Simulation summary

Compound	Symmetry	Case	Method	Remark	Calculated E$_{gap}$ [eV]	measured
Cd3PCl3	P-3m1	-	r2SCAN+rVV10	-	2.4	Cd3PCl3 (phase not stated): optical gap = 2.7 eV (UV-visible absorption)
Mg2V3S5	C2/c	-	DFT (r2SCAN)	-	1.7	-
Ac3 Fe1 O6	Cmc2$_1$, No. 36	-	hybrid DFT (HSE06)	-	4.2	-
ordered WS$_{0.5}$Se$_{1.5}$	Imm2, No. 44	-	LAK	-	1.2	-
H2 In1 O4 Rh1	Pm, No. 6	-	hybrid DFT (HSE06)	-	3.2	-
Al1 Mg3 Ti4	P4/mmm, No. 123	same cell size and shape as Mg$_3$Sc$_4$Al	PBEsol+DMFT	-	0.0	-
Mn1 Ta1 Te4	C2/m, No. 12	-	hybrid DFT (HSE06)	-	0.0	-
Mg5 Mn1 S6	C2/m, No. 12	-	hybrid DFT (HSE06)	-	3.5	-
(NH4)8IrO4(IO4)7	P-4	-	HSE06+D3	-	2.4	-
Sn3 Y4	I$\bar{4}$3d, No. 220	-	hybrid DFT (HSE06)	-	0.0	-
LiH$_2$C$_5$O$_4$	P$\bar{1}$, No. 2	-	hybrid DFT (HSE06)	-	4.2	-
Ag1 Au3 Hg4 S4	P$\bar{1}$, No. 2	-	mTASK	-	1.9	-
Ca1 Mg1 Si2	Pnma, No. 62	-	hybrid DFT (HSE06)	-	0.0	-
Al6 Cu6 Y1	Immm, No. 71	-	DFT (r2SCAN)	-	0.0	-
Ge3 Ru2 Y3	Cmcm, No. 63	-	DFT (r2SCAN)	-	0.0	-
B3 P2 Sb1	P3m1, No. 156	(0001)-plane biaxial strain: -0.5%	hybrid DFT (HSE06)	-	0.8	-
Bi9 Cu3 Ni10 Sn4 Zr10	R3, No. 146	-	hybrid DFT (HSE06)	-	0.5	-
ordered Sn$_{0.5}$Ge$_{0.5}$	P3m1, No. 156	pressurized to 3 GPa	DFT (LDA)	-	0.0	-
Au1 Co2 Fe2 Ti1	Imm2, No. 44	(001)-plane biaxial strain: +1%	DFT (LDA)	doubtful	0.0	-
Co2GaGe	Fm-3m	+4.5% biaxial strain in the (001) plane, other dimensions held	DFT-PBEsol	-	0.0	-
Rb4NaH5	R-3m	-	hybrid DFT (HSE06)	-	3.9	-
Ba1 Cl6 K1 Sc1	P$\bar{3}$1c, No. 163	-	hybrid DFT (HSE06)	-	5.6	-
ordered Mg$_{0.5}$Hg$_{0.5}$O	R$\bar{3}$m, No. 166	-	DFT (r2SCAN)	-	2.3	-
C$_7$H$_6$BNO$_2$	Fdd2, No. 43	-	r2SCAN+rVV10	-	3.7	-